DFT-LDA predicts that In2GaN3 (P-3m1, trigonal) (remark: doubtful: it includes the strain energy of another functional's geometry) has a formation energy of -0.25 eV per atom.